First-principles data

trigonal Ni2TiAs2 (space group P-3m1) by vdW-DF-cx -> conventional cell volume 75.46 Å³, number of atoms in the cell 5, volume per atom 15.09 Å³